{"compound": "AlP (aluminium phosphide)", "space_group": "P4_2/mnm, #136", "method": "hybrid DFT (HSE06)", "density [g/cm³]": 2.238, "mean distance to the nearest neighbour [Å]": 2.355, "lattice constant a [Å]": 6.646, "lattice constant c [Å]": 3.894, "mean distance from the P site to its 4 nearest neighbours [Å]": 2.372, "experimental value": "AlP (cubic, F-43m): density = 2.4 g/cm³ (300 K)"}
{"compound": "FeO11P3Si", "space_group": "R-3c, #167", "method": "r²SCAN+U", "field gradient Vzz (Fe) [×10²¹ V/m²]": -0.68, "field gradient's asymmetry (Fe)": 0.00, "field gradient Vzz (Si) [×10²¹ V/m²]": 0.031, "field gradient's asymmetry (Si)": 0.00, "field gradient Vzz (P) [×10²¹ V/m²]": -5.46, "field gradient's asymmetry (P)": 0.94}
{"compound": "In5PdY", "space_group": "P4/mmm, #123", "method": "DFT (r2SCAN)", "shear modulus [GPa]": 28.5, "Young's modulus [GPa]": 75.3, "Poisson ratio": 0.32, "density [g/cm³]": 7.82, "hydrostatic bulk modulus [GPa]": 70.6, "universal anisotropy index": 0.26}
{"compound": "CdO7P2Rb2", "space_group": "P2_1/c, #14", "method": "DFT (r2SCAN)", "static dielectric constant": 5.9}
{"compound": "Ra2LuSbO6", "space_group": "Fm-3m", "method": "DFT (r2SCAN)", "volume [Å³/atom]": 15.1}
{"compound": "C19H12INO", "space_group": "P2_1, #4", "method": "hybrid DFT (HSE06)", "calculated least direct gap [eV]": 3.38, "calculated band gap with spin-orbit coupling [eV]": 3.37, "calculated least direct gap with spin-orbit coupling [eV]": 3.37}
{"compound": "anatase titania", "space_group": "I4_1/amd, #141", "system": "interstitial C atom (C_i)", "method": "DD-RSH-CAM", "remark": "further charges may be stable", "zero phonon line (hole capture at charge +3) [eV]": 3.59, "relaxation energy (hole capture at charge +3) [eV]": 1.19, "mean phonon energy (hole capture at charge +3) [meV]": 86, "lower bound on the Huang Rhys factor (hole capture at charge +3)": 13.8, "emission width at 300 K (hole capture at charge +3) [eV]": 0.78}
{"compound": "In7Si2", "space_group": "Cmcm, #63", "method": "DFT (r2SCAN)", "density [g/cm³]": 6.30, "cohesive energy [eV/atom]": 2.87, "states at Fermi level [per eV per atom]": 0.36}